First-principles data

ScInS3 [Cmc21] | PET-OMat-S+D3(BJ) (machine-learned potential) | unit-cell volume 457.1 Å³ | number of atoms in the cell 20
monoclinic Ag₅In₃Se₄ [Cm, No. 8] | PBEsol | unit cell volume 547.2 Å³ | number of atoms in the cell 24
monoclinic BaO₃Sn [C2/c, No. 15] | r²SCAN | unit cell volume 667.2 Å³ | number of formula units Z 8 | volume per atom 16.68 Å³
InAlSb2 [P-4m2] | HSE06 | unit cell volume 256.6 Å³ | number of formula units Z 2 | volume per atom 32.07 Å³
orthorhombic Ag₃CuPd₂Sn₂ [Amm2, No. 38] | SevenNet-0 (machine-learned potential) | unit cell volume (16 atoms) 279.6 Å³
tetragonal AuBi₄ [P4/nbm, No. 125] | PBEsol | volume of the conventional unit cell (Z = 2) 286.3 Å³
tetragonal ordered HfSn₀.₅Si₀.₅O₄ [I4̄m2, No. 119] | LDA | conventional cell volume 278.6 Å³ | number of atoms in the cell 24 | volume per atom 11.61 Å³
trigonal C₉GeSn₂ [P3m1, No. 156] | r2SCAN+rVV10 | unit cell volume 115.6 Å³ | number of atoms in the cell 12 | volume per atom 9.632 Å³
monoclinic C₄Hf₂WZr [C2/m, No. 12] | r²SCAN | cell volume V (Z = 2) 190.8 Å³
BaScAu2 [P4/mmm] | LAK | unit cell volume (Z = 1) 104.7 Å³
tetragonal Fr₂NbRbTe₄ [I4̄2m, No. 121] | r2SCAN+rVV10 | unit cell volume 746.4 Å³ | number of atoms in the cell 16
NiO2 [R-3m] | r2SCAN+U+rVV10 | unit cell volume (hexagonal axes, Z = 3) 87.39 Å³ | volume per atom 9.710 Å³